Computed values

Crystal & Space group & Functional & Unit cell volume (Z = 4) [Å³] \\
\hline
Pb₂AlNbO₆ & #225 & LDA & 464.6 \\